Simulation summary

Compound & Functional & Main peak position of the TDDFT energy-loss function [eV] \\
\hline
α-aluminium oxide & time-dependent r2SCAN & 25.9 \\